Simulation summary

When Li2TlPO4 (I-42m) (-0.5% uniaxial strain along [100]) is calculated with r2SCAN, the lowest zone-center optical phonon frequency (negative if imaginary) is 51.45 cm-1.
We ran PBEsol on ordered PbSi0.5Ge1.5 (Cm) (on the lattice of Sn2SiGe3) and found that its lowest zone-center optical phonon frequency (negative if imaginary) is 30.65 cm-1.
When ZnIr2Te4 (Fd-3m) is calculated with r2SCAN, the lowest zone-center optical phonon frequency (negative if imaginary) is 71.76 cm-1, the average lattice thermal conductivity at 300 K is 11.90 W/(m K) and the mean phonon thermal conductivity κ_ph at 300 K, excluding phonon-isotope scattering is 12.22 W/(m K).
We ran r2SCAN on CdZn7S5Se3 (P3m1) and found that its lowest zone-center optical phonon frequency (negative if imaginary) is 26.50 cm-1, its ⟨ε_∞⟩ is 5.799 and its polarization-averaged long-wavelength refractive index is 2.408.
We ran PBEsol on open-framework silicon (Si24) and found that its lowest zone-center optical phonon frequency (negative if imaginary) is 54.77 cm-1.
When KFe2IO6 (R3) is calculated with r2SCAN, the lowest zone-center optical phonon frequency (negative if imaginary) is 97.85 cm-1.
We ran PBEsol on ordered Si0.5Sn0.25Ge0.25 (Cc) (-1% uniaxial strain along [001]) and found that its lowest zone-center optical phonon frequency (negative if imaginary) is 67.65 cm-1.
When KTl2TaO4 (Cm) is calculated with r2SCAN, the lowest zone-center optical phonon frequency (negative if imaginary) is 25.33 cm-1, the ⟨ε_∞⟩ is 3.867 and the polarization-averaged long-wavelength refractive index is 1.966.
When CoAgSn4 (P4/mmm) (on the lattice of CoCuSn4) is calculated with HSE06, the lowest zone-center optical phonon frequency (negative if imaginary) is 74.15 cm-1.
We ran PET-OMat-S+D3(BJ) (machine-learned potential) on Hg3Zn3Se4Te2 (Cm) (at 0.5 GPa) and found that its lowest zone-center optical phonon frequency (negative if imaginary) is 15.10 cm-1.
When MgZn2O3 (P3m1) is calculated with PBEsol, the lowest zone-center optical phonon frequency (negative if imaginary) is 82.95 cm-1, the average lattice thermal conductivity at 300 K is 35.08 W/(m K), the phonon thermal conductivity perpendicular to the c-axis at 300 K is 38.44 W/(m K), the lattice thermal conductivity κ_L along c at 300 K is 28.36 W/(m K) and the mean phonon thermal conductivity κ_ph at 300 K, excluding phonon-isotope scattering is 37.87 W/(m K).
We ran PBEsol on Ru3Pt2Ni (P4/mmm) (+0.75% biaxial strain in the (100) plane) and found that its lowest zone-center optical phonon frequency (negative if imaginary) is 86.54 cm-1.
We ran SOGGA on strontium metaniobate (C2/m) and found that its lowest zone-center optical phonon frequency (negative if imaginary) is 107.2 cm-1.
We ran Stillinger-Weber (force field) on CdZn4S3Te2 (R3m) (+0.75% biaxial strain in the (11-20) plane) and found that its lowest zone-center optical phonon frequency (negative if imaginary) is 40.04 cm-1.
When Cu2HgGeS3Se (Cm) is calculated with PBEsol, the lowest zone-center optical phonon frequency (negative if imaginary) is 39.57 cm-1.
We ran SevenNet-l3i5 (machine-learned potential) on PrTeF (P4/nmm) and found that its lowest zone-center optical phonon frequency (negative if imaginary) is 65.64 cm-1.
We ran r2SCAN on LaHf2Cd3In6 (C2/m) and found that its lowest zone-center optical phonon frequency (negative if imaginary) is 61.07 cm-1.
When AlBP2 (P3m1) (at 1.5 GPa) is calculated with PBEsol, the lowest zone-center optical phonon frequency (negative if imaginary) is 116.2 cm-1, the average lattice thermal conductivity at 300 K is 60.11 W/(m K), the phonon thermal conductivity perpendicular to the c-axis at 300 K is 63.84 W/(m K), the lattice thermal conductivity κ_L along c at 300 K is 52.64 W/(m K) and the mean phonon thermal conductivity κ_ph at 300 K, excluding phonon-isotope scattering is 60.99 W/(m K).
We ran PBEsol on LiCaBN2 (I-4m2) and found that its lowest zone-center optical phonon frequency (negative if imaginary) is 115.6 cm-1, its ⟨ε_∞⟩ is 3.203, its polarization-averaged long-wavelength refractive index is 1.790 and its n_e − n_o is 0.195.
When germanium monosulfide (P3m1) (+2% biaxial strain in the (0001) plane, other dimensions held) is calculated with r²SCAN+rVV10, the lowest zone-center optical phonon frequency (negative if imaginary) is 234.7 cm-1.
When Ni2AuCd (P4/mmm) (+0.5% uniaxial strain along [100]) is calculated with BEEF-vdW, the lowest zone-center optical phonon frequency (negative if imaginary) is 72.52 cm-1.
When Ba2AlAsO6 (Fm-3m) is calculated with MACE-MPA-0 (machine-learned potential), the lowest zone-center optical phonon frequency (negative if imaginary) is 144.6 cm-1.
We ran HSE06 on BaZnTe2O7 (Ama2) (-2% biaxial strain in the (001) plane) and found that its lowest zone-center optical phonon frequency (negative if imaginary) is 58.25 cm-1.
When NaBiTi2O6 (R3) (on the lattice of NaBiHf2O6) is calculated with PBEsol, the lowest zone-center optical phonon frequency (negative if imaginary) is 31.55 cm-1.
We ran PET-OMat-S (machine-learned potential) on AgCuIn2Te4 (I-42m) (+2% biaxial strain in the (001) plane, other dimensions held) and found that its lowest zone-center optical phonon frequency (negative if imaginary) is 40.00 cm-1.
When SrCu2Te2 (I4/mmm) (+2.4% uniaxial strain along [100], other dimensions held) is calculated with PBEsol, the lowest zone-center optical phonon frequency (negative if imaginary) is 23.10 cm-1.
When Ta3Au2 (I4/mmm) is calculated with SevenNet-l3i5 (machine-learned potential), the lowest zone-center optical phonon frequency (negative if imaginary) is 70.99 cm-1.
We ran HSE06 on La2InTe (P4/mmm) and found that its lowest zone-center optical phonon frequency (negative if imaginary) is 54.24 cm-1.
We ran PET-OMAD-S (machine-learned potential) on Hg3STe2 (Imm2) (on the lattice of Cd3STe2) and found that its lowest zone-center optical phonon frequency (negative if imaginary) is 11.23 cm-1.
When MnAlTe (F-43m) is calculated with HSE06 (remark: not the ground state), the lowest zone-center optical phonon frequency (negative if imaginary) is -108.8 cm-1.
We ran PET-MAD-S 1.6 (machine-learned potential) on LuMoO4F (P-1) and found that its lowest zone-center optical phonon frequency (negative if imaginary) is 59.48 cm-1.
We ran r2SCAN on silver dicyanamide (Pnma) (+1% biaxial strain in the (001) plane) and found that its lowest zone-center optical phonon frequency (negative if imaginary) is -38.25 cm-1, its ⟨ε_∞⟩ is 3.406 and its polarization-averaged long-wavelength refractive index is 1.845.